Calculated properties

Formula	Symmetry	System	Theory	Luminescence band width at 300 K for capture of an electron by the defect with charge +1 [eV]
orthorhombic TlCuThSe3	Cmcm	Cr-for-Cu substitution (Cr_Cu)	r²SCAN+rVV10 with HSE06 band edges	0.33